{"formula": "Al1 Mg1 Mn1", "sg": "#74", "xc": "DFT (r2SCAN)", "volume of the conventional unit cell (Z = 4) [Å³]": 205.9, "volume per atom [Å³]": 17.16}
{"formula": "Al1 Hf1 Mg1", "sg": "#143", "xc": "DFT (r2SCAN)", "volume of the conventional unit cell [Å³]": 1416, "number of formula units Z": 24}
{"formula": "Ga4PBi2Sb", "sg": "R3m", "xc": "r²SCAN+SOC", "volume of the conventional unit cell (hexagonal axes) [Å³]": 677.7, "number of formula units Z": 3}
{"formula": "ScBi", "sg": "Pm-3m", "xc": "SCAN", "volume of the conventional unit cell (2 atoms) [Å³]": 50.21}
{"formula": "Co3 Ge1 Ni1 Si3", "sg": "#146", "xc": "SevenNet-l3i5 (machine-learned potential)", "volume of the conventional unit cell (hexagonal axes, Z = 3) [Å³]": 273.3}
{"formula": "Ag1 Cu2 P1 S4", "sg": "#121", "xc": "DFT (r2SCAN)", "volume of the conventional unit cell (Z = 2) [Å³]": 294.7}
{"formula": "half-Heusler HfNiSn", "sg": "#216", "xc": "r²SCANh", "volume of the conventional unit cell (Z = 4) [Å³]": 223.1}
{"formula": "In1 Se1", "sg": "#2", "xc": "DFT (LDA)", "volume of the conventional unit cell (Z = 2) [Å³]": 98.73}